When Ti$_3$In$_2$ (R$\bar{3}$m) is calculated with SCAN+rVV10 (remark: doubtful), the conventional cell volume (hexagonal axes, Z = 3) is 279.5 Å³.
When C14 Laves phase TiCr$_2$ is calculated with r2SCAN+rVV10, the cell volume V (12 atoms) is 157.8 Å³.
When Pb$_2$Ga$_2$S$_5$ (I$\bar{4}$m2) is calculated with r²SCAN, the unit cell volume (Z = 2) is 419.4 Å³.
We ran PBE on Ga2AlN2Sb (P3m1) and found that its cell volume V (Z = 1) is 102.0 Å³.
We ran r²SCAN on LaSbSiO6 (P312) and found that its cell volume V (Z = 1) is 113.8 Å³.
We ran PET-MAD-S 1.6 (machine-learned potential) on AgHg$_2$InS$_4$ (Cm) and found that its unit cell volume (Z = 2) is 407.0 Å³.
We ran PBE on MoS3 (Pm-3m) and found that its cell volume (Z = 1) is 102.6 Å³.
We ran SevenNet-0 (machine-learned potential) on RbPtO$_6$Cl (P312) and found that its volume of the unit cell is 138.4 Å³ and its number of atoms in the cell is 9.
When TaNb$_2$Si$_6$ (C222) is calculated with r²SCAN, the conventional cell volume (Z = 2) is 261.2 Å³.
We ran optB86b-vdW on Cd$_2$Be$_2$S$_3$Se (Amm2) and found that its cell volume is 321.7 Å³ and its number of formula units Z is 2.
When Ti$_2$Ge (I4/mmm) is calculated with PET-OMat-S (machine-learned potential), the unit cell volume is 195.5 Å³, the number of atoms in the cell is 12 and the volume per atom is 16.29 Å³.
We ran r²SCAN on ScMnS$_2$ (P4/mmm) and found that its unit cell volume is 70.26 Å³ and its number of formula units Z is 1.
When CdHgTe2 (P-4m2) is calculated with PBE, the conventional cell volume (4 atoms) is 148.5 Å³.
We ran rev-vdW-DF2 on Ga$_8$Te$_5$Se$_3$ (Pm) and found that its volume of the conventional unit cell is 459.8 Å³ and its number of formula units Z is 1.
We ran HSE06 on α-BiB3O6 (C2) and found that its unit cell volume is 237.2 Å³ and its number of atoms in the cell is 20.
When Co$_2$MnSi (Imm2) is calculated with r²SCAN, the unit-cell volume is 90.56 Å³ and the number of atoms in the cell is 8.